Computed values

Crystal & Space group & System & Functional & Remark & Result \\
\hline
Cu2NS4 & C2/m, monoclinic & - & r2SCAN+rVV10 & - & exfoliation energy normalised by in-plane area 8.0 meV/Å² \\
La7Bi3N2 & I4/mmm & - & r2SCAN+rVV10 & - & equilibrium crystal shape (ECS) elongation 1; flatness of the Wulff polyhedron 1.511; dominant facet family's share of the equilibrium crystal shape (ECS) area 41 %; ⟨γ⟩_Wulff 0.74 J/m²; formation energy of a 5 nm nanoparticle -1.027 eV per atom; Wulff crystal sphericity 0.88 \\
Ni5Co4FeMn2 & Pmm2, orthorhombic & - & PBEsol & - & maximum distance from Ni to its first-shell neighbors 2.488 angstrom \\
MoZr3 & P4/mmm, tetragonal & - & r2SCAN & - & dip position in the reflection spectrum 470 nm; reflectance R(λ_dip) 49 % \\
Heusler InNi2U & - & - & PBEsol & - & ΔH_f -0.1 eV per atom \\
cadmium(II) telluride & - & chlorine atom occupying a tellurium lattice site paired with a gallium atom occupying a cadmium lattice site & HSE06 & - & binding energy for Fermi energy at the valence band edge (> 0 is attractive) -0.37 eV; binding energy for Fermi energy at mid-gap (> 0 is attractive) -0.37 eV; binding energy for Fermi energy at the conduction band edge (> 0 is attractive) 0.69 eV; binding energy for neutral pair from neutral constituents (> 0 is attractive) 0.69 eV \\
P63/mmc C(0001) on Cmcm SnSe(010), fit 2 & - & - & r2SCAN+rVV10 with HSE06 band edges & this method failed a lab check: a barrier's change between two metals on one substrate & electron Schottky barrier 0.506 eV; hole Schottky barrier -0.0166 eV \\
TlIn2AlF6 & P-1 & - & HSE06 & - & calculated minimum direct band gap 3.18 eV; calculated band-gap energy (incl. SOC) 2.74 eV; calculated min. direct gap (incl. SOC) 3.05 eV \\
KRhSe2O8 & R-3, rhombohedral & - & r2SCAN & - & electron band mass 4.20 m₀ \\
Al2MnGeO6 & R3, rhombohedral & - & HISS & - & net magnetic moment μ 0.5 Bohr magnetons per atom \\
AgBiO5As & C2/c, monoclinic & - & r2SCAN & - & absorption cross section per particle volume (C_abs/V) for a small sphere immersed in water, 400 to 700 nm 7.7 μm²/μm³; absorption cross section per particle volume (C_abs/V) for a small sphere immersed in water, 700 to 1350 nm 11 μm²/μm³ \\
PtGa & P213 & - & r2SCAN & - & interband imaginary permittivity ε″ at 3 eV 19; interband imaginary permittivity ε″ at 5 eV 8.1 \\
ordered In0.8Ga0.2N & R-3m, rhombohedral & - & PET-MAD-S 1.6 (machine-learned potential) & - & cell volume per atom 12 Å3/atom \\
trilithium arsenide & P63/mmc, hexagonal & - & SCAN & - & calculated energy gap 1.0 eV \\
TaLaSr2O6 & P21/c, monoclinic & - & HSE06 & - & calculated minimum direct band gap 5.50 eV; calculated band-gap energy (incl. SOC) 5.30 eV; calculated min. direct gap (incl. SOC) 5.44 eV \\
BaCu6Ge2 & P4/mmm & - & r2SCAN & - & Ba 5d partial density of states at the Fermi level per eV per Ba atom 0.36; Cu 3d partial density of states at the Fermi level per eV per Cu atom 0.13; Ge 4s partial density of states at the Fermi level per eV per Ge atom 0.038; Ge 4p partial density of states at the Fermi level per eV per Ge atom 0.66 \\
R-3m YOF(0001) on phosphorene & - & - & r2SCAN+rVV10 & this method missed its lab check & optical dielectric constant of the film along the surface normal 3.11 \\
Gd2ZnPo2O14S2 & P-1, triclinic & - & r2SCAN & - & energy above the convex hull 0.0 meV per atom; cohesive energy (E_coh) 4.86 eV per atom; ρ 6.23 g/cm3; spin-orbit-corrected formation energy per atom -1.967 eV per atom \\
Ti11Ba4O26 & P1, triclinic & - & r2SCAN & signs depend on the cell's orientation & piezoelectric matrix element e21 (stress-charge form) -0.72 C/m2; piezoelectric matrix element e22 (stress-charge form) 0.08 C/m2; piezoelectric matrix element e23 (stress-charge form) -0.05 C/m2; piezoelectric matrix element e24 (stress-charge form) -0.30 C/m2; piezoelectric matrix element e25 (stress-charge form) -0.01 C/m2; piezoelectric matrix element e26 (stress-charge form) -0.02 C/m2 \\
RbGdTe2O8 & C2/c & - & r2SCAN & - & energy above the convex hull 0.0 meV per atom; cohesive energy (E_coh) 4.51 eV per atom; ρ 6.38 g/cm3; spin-orbit-corrected formation energy per atom -1.825 eV per atom \\
Mg3BeO4 & I-42m, tetragonal & - & r2SCAN+D3(BJ) & - & ΔH_f -2.8 eV per atom \\
MoPd4Pt4 & I4/mmm & - & r2SCAN & - & spectral reflectance R(λ) at 450 nm 72 %; spectral reflectance R(λ) at 550 nm 72 %; spectral reflectance R(λ) at 633 nm 73 %; spectral reflectance R(λ) at 650 nm 72 % \\
MoCoSr2O6 & Fm-3m, cubic & - & r2SCAN+U & - & V_zz at the Sr nucleus 0.152 ×10²¹ V/m²; EFG asymmetry parameter η at the Sr site 0.00; absolute value of the nuclear quadrupole coupling constant of strontium 1.12 MHz; maximum strontium nuclear quadrupole resonance (NQR) frequency 0.187 MHz; V_zz at the Co nucleus 10.7 ×10²¹ V/m²; EFG asymmetry parameter η at the Co site 0.01 \\
Ba0.5Sr0.5TiO3/YInO3 on Ba0.5Sr0.5TiO3(001) & - & - & a dielectric-dependent hybrid + spin-orbit coupling & this method failed a lab check: barrier for electrons & ΔE_c (YInO3 relative to Ba0.5Sr0.5TiO3) 1.371 eV \\
Zr3Y2Ge4 & P21/c, monoclinic & - & r2SCAN & - & V_zz at the Y nucleus -2.41 ×10²¹ V/m²; EFG asymmetry parameter η at the Y site 0.91 \\
GaNi3 & P63/mmc, hexagonal & - & r2SCAN & - & unscreened plasma frequency 2.76 eV; √⟨v_F²⟩ 2.16 ×10⁵ m/s; product of electrical resistivity ρ and carrier mean free path λ 15.8 ×10⁻¹⁶ Ω m²; plasma frequency along the direction where it is lowest 2.01 eV; highest plasma frequency ω_p in any direction 3.84 eV; electrical resistivity times electron mean free path (ρ·λ) for transport along the best axis 8.82 ×10⁻¹⁶ Ω m² \\
TlPd2Li & I4/mmm, tetragonal & - & r2SCAN & - & cell volume per atom 16 Å3/atom \\
wolframite-type gallium orthotantalate & - & - & r2SCAN & - & static ε_r 21 \\
Sn4AuIr & P4/mmm, tetragonal & (1 0 1)-oriented surface, t_film = 3.8 Å & HISS & doubtful: it includes the strain energy of another functional's geometry & surface energy 0.7 J/m² \\
zinc monoxide & - & sulfur atom occupying an oxygen lattice site paired with a silicon atom occupying a zinc lattice site & r2SCAN & - & binding energy for S_{O}^{×} + Si_{Zn}^{••} → (S_{O}–Si_{Zn})^{••} (> 0 is attractive) -0.66 eV \\
HgGeSe & P21/m, monoclinic & (0 1 0)-oriented surface, t_film = 4.0 Å & r2SCAN & - & surface electron affinity χ 4.0 eV \\
lithium chromate(V) & Pmn21, orthorhombic & start: r²SCAN+U & G0W0 from r2SCAN+U & - & G0W0 band gap starting from r2SCAN+U 2.66 eV; G0W0/r2SCAN+U lowest spin-allowed direct bandgap 2.78 eV; spin splitting of the conduction band minimum from G0W0 on top of r2SCAN+U 0.75 eV; spin splitting ΔE_VBM (G₀W₀/r²SCAN+U) 2.74 eV \\